{"formula": "ordered In₀.₂₅Ga₀.₇₅Sb", "sg": "Pmm2, no. 25", "xc": "DFT (PBEsol)", "volume of the conventional unit cell [Å³]": 240.4, "number of atoms in the cell": 8}
{"formula": "Nb₂CN", "sg": "Fd3̄m, no. 227", "xc": "DFT (PBE)", "volume of the conventional unit cell (Z = 16) [Å³]": 710.0}
{"formula": "Zn₃Sb₄O₆F₆", "sg": "I4̄3m, no. 217", "xc": "r2SCAN meta-GGA", "volume of the conventional unit cell (Z = 2) [Å³]": 544.5}
{"formula": "VFeCoAg", "sg": "Pmmm, no. 47", "xc": "r2SCAN meta-GGA", "remark": "doubtful: it relaxed to a cell whose proportions differ from the given one's by over 8%", "volume of the conventional unit cell (4 atoms) [Å³]": 54.43}
{"formula": "ordered Ga₀.₅Al₀.₅As₀.₅Sb₀.₅", "sg": "Pmm2, no. 25", "xc": "DFT (PBE)", "volume of the conventional unit cell [Å³]": 107.3, "number of atoms in the cell": 4}
{"formula": "ScBiS₂", "sg": "C2/c, no. 15", "xc": "PET-OMAD-S (machine-learned potential)", "volume of the conventional unit cell [Å³]": 381.2, "number of atoms in the cell": 16, "volume per atom [Å³]": 23.83}
{"formula": "SrPbSiO₃(SeO₃)", "sg": "Cm, no. 8", "xc": "r2SCAN meta-GGA", "volume of the conventional unit cell [Å³]": 608.0, "number of formula units Z": 4, "volume per atom [Å³]": 15.20}
{"formula": "Ca₂LaTaO₆", "sg": "C2/m, no. 12", "xc": "r2SCAN+D3(BJ)-ATM", "volume of the conventional unit cell (Z = 2) [Å³]": 283.8}
{"formula": "LaPtGa3", "sg": "I4mm", "xc": "N12", "volume of the conventional unit cell (Z = 2) [Å³]": 194.8}
{"formula": "La₂SbO₂", "sg": "I4/mmm, no. 139", "xc": "DFT (PBEsol)", "volume of the conventional unit cell (10 atoms) [Å³]": 222.6}
{"formula": "TlWO₂F₃", "sg": "P2₁, no. 4", "xc": "r2SCAN meta-GGA", "volume of the conventional unit cell (14 atoms) [Å³]": 231.1}
{"formula": "Hf₈Pd", "sg": "I4/mmm, no. 139", "xc": "MACE-MPA-0 (machine-learned potential)", "volume of the conventional unit cell (18 atoms) [Å³]": 384.6}
{"formula": "CdGeN₂ (cadmium germanium nitride)", "sg": "Pna2₁, no. 33", "xc": "PET-OMat-S (machine-learned potential)", "volume of the conventional unit cell (Z = 4) [Å³]": 217.5, "volume per atom [Å³]": 13.59}
{"formula": "RuCoNiAl₆", "sg": "P3m1, no. 156", "xc": "DFT (PBE)", "volume of the conventional unit cell (Z = 1) [Å³]": 141.8}
{"formula": "Sc3GaN4", "sg": "Pmmm", "xc": "DFT (PBEsol)", "volume of the conventional unit cell [Å³]": 86.13, "number of formula units Z": 1}
{"formula": "LiH₂PO₄·H₂O", "sg": "P1, no. 1", "xc": "r2SCAN+D4", "volume of the conventional unit cell (22 atoms) [Å³]": 194.5}
{"formula": "Mg₄Te₃S", "sg": "P3m1, no. 156", "xc": "r2SCAN+rVV10", "volume of the conventional unit cell [Å³]": 243.5, "number of formula units Z": 1}
{"formula": "K₂ICl", "sg": "P4/mmm, no. 123", "xc": "PET-OMat-S (machine-learned potential)", "volume of the conventional unit cell [Å³]": 161.2, "number of formula units Z": 1}
{"formula": "HgZnSn2As4", "sg": "I-4", "xc": "HSE06+D3", "volume of the conventional unit cell (16 atoms) [Å³]": 411.8, "volume per atom [Å³]": 25.74}
{"formula": "Be₃MgTe₄", "sg": "P4̄3m, no. 215", "xc": "WC", "volume of the conventional unit cell (8 atoms) [Å³]": 198.4}
{"formula": "TiC (titanium carbide)", "sg": "P6₃/mmc, no. 194", "xc": "GFN1-xTB (tight binding)", "volume of the conventional unit cell (4 atoms) [Å³]": 46.32}
{"formula": "YOBr", "sg": "R-3m", "xc": "r2SCAN+D3(BJ)-ATM", "volume of the conventional unit cell (hexagonal axes) [Å³]": 377.5, "number of atoms in the cell": 18}
{"formula": "Mg15ZnO16", "sg": "F-43m", "xc": "r2SCAN0", "volume of the conventional unit cell [Å³]": 1179, "number of formula units Z": 4}
{"formula": "Zr₃Tl₂C₂", "sg": "P3̄m1, no. 164", "xc": "r2SCAN meta-GGA", "volume of the conventional unit cell (7 atoms) [Å³]": 128.9}